With r2SCAN, we obtain for yttrium francisite (YCu₃O₂(SeO₃)₂Cl) an enthalpy of formation of -1.38 eV/atom.
Calculations on MgAs₂ (Pna2₁, orthorhombic) with MS2 yield an enthalpy of formation of -0.36 eV/atom.
Calculations on Zn2Pt2HfO8 (Pnnm) with r2SCAN yield an enthalpy of formation of -1.63 eV/atom.
With r²SCAN+rVV10, we obtain for Ba₂Rh₃ (P-3m1, trigonal) an enthalpy of formation of -0.12 eV/atom.
With r2SCAN, we obtain for EuRu₂Si₂ (I4/mmm, tetragonal) an enthalpy of formation of -0.82 eV/atom.
Calculations on Hf4TaNbC6 (C2/m) with r2SCAN yield an enthalpy of formation of -1.03 eV/atom.
Calculations on LuSc₅Se₄S₄ (P-1, triclinic) with MACE-MPA-0 (machine-learned potential) yield an enthalpy of formation of -1.86 eV/atom.
With optB88-vdW, we obtain for NbCdI4 (C2/m) an enthalpy of formation of -0.81 eV/atom.